First-principles data

formula	space group	method	result	measured
GdNaTe₄	No. 125	r2SCAN+rVV10	Neel temperature 3.4 K; mean field temperature 8.4 K; Curie Weiss temperature -17 K; magnon bandwidth 0.94 meV; fastest magnon speed 0.68 km/s	-
CrLiNa₂H₆	No. 225	r²SCAN	Neel temperature 4.6 K; mean field temperature 13 K; Curie Weiss temperature -48 K; magnon bandwidth 3.1 meV; fastest magnon speed 1.5 km/s	-
CoP₂F₁₂	No. 2	r2SCAN+U+rVV10	Neel temperature 0.85 K; mean field temperature 1.9 K; Curie Weiss temperature -1.6 K; magnon bandwidth 0.36 meV; fastest magnon speed 0.20 km/s; slowest magnon speed 0.01 km/s	-
CuSO₄	No. 2	r2SCAN+U	Neel temperature 15 K; mean field temperature 31 K; Curie Weiss temperature -22 K; magnon bandwidth 20 meV; fastest magnon speed 12 km/s; slowest magnon speed 1.7 km/s	CuSO4 (Pnma): Néel temperature 34.5 K, Curie-Weiss temperature -77.5 K
LiMoF4	P21/c	r2SCAN+U	Neel temperature 3.6 K; mean field temperature 5.8 K; Curie Weiss temperature -5.2 K; magnon bandwidth 1.1 meV; fastest magnon speed 0.38 km/s; slowest magnon speed 0.18 km/s	-
Pd₂AgF₅	No. 12	r²SCAN	Neel temperature 29 K; mean field temperature 45 K; Curie Weiss temperature 28 K; magnon bandwidth 21 meV; fastest magnon speed 2.9 km/s; slowest magnon speed 1.2 km/s	-
Li4CoPoO6	C2	r2SCAN+U	Neel temperature 4.0 K; mean field temperature 5.4 K; Curie Weiss temperature -3.6 K; magnon bandwidth 1.1 meV; fastest magnon speed 0.50 km/s; slowest magnon speed 0.23 km/s	-
low-temperature TiNaSi₂O₆ pyroxene	-	r2SCAN+U	Neel temperature 2.4 K; mean field temperature 47 K; Curie Weiss temperature -43 K; magnon bandwidth 9.8 meV; fastest magnon speed 3.4 km/s; slowest magnon speed 1.7 km/s	TiNaSi2O6 (pyroxene, monoclinic, C2/c): Curie-Weiss temperature -255 K (Curie-Weiss fit at high temperature, magnetic susceptibility)
FeMnF₄	No. 30	r2SCAN+U	Neel temperature 58 K; mean field temperature 75 K; Curie Weiss temperature -68 K; magnon bandwidth 10 meV; fastest magnon speed 3.0 km/s	-
Gd2ZnTiO6	P21/c	r²SCAN	Neel temperature 4.7 K; mean field temperature 6.6 K; Curie Weiss temperature -6.3 K; magnon bandwidth 0.52 meV; fastest magnon speed 0.17 km/s	-
CoY₄Se₃	No. 13	r²SCAN	Neel temperature 218 K; mean field temperature 355 K	-
BaRuB₂O₆	No. 167	r²SCAN	Neel temperature 44 K; mean field temperature 67 K; Curie Weiss temperature 59 K; magnon bandwidth 25 meV; fastest magnon speed 2.3 km/s; slowest magnon speed 0.88 km/s	-
MnNaSeS	No. 59	r²SCAN	Neel temperature 46 K; mean field temperature 184 K; Curie Weiss temperature -342 K	-
SrMoF5	C2/c	r2SCAN+U	Neel temperature 0.81 K; mean field temperature 2.5 K; Curie Weiss temperature -2.1 K; magnon bandwidth 0.48 meV; fastest magnon speed 0.22 km/s; slowest magnon speed 0.05 km/s	-
AuCs₂F₄	No. 123	r²SCAN	Neel temperature 3.8 K; mean field temperature 5.3 K; Curie Weiss temperature -5.7 K; magnon bandwidth 2.7 meV; fastest magnon speed 1.6 km/s; slowest magnon speed 0.93 km/s	-
Co(CH4N2S)2(SCN)2	P-1	r2SCAN+rVV10	Neel temperature 2.3 K; mean field temperature 9.5 K; Curie Weiss temperature -10 K; magnon bandwidth 1.7 meV; fastest magnon speed 0.95 km/s	-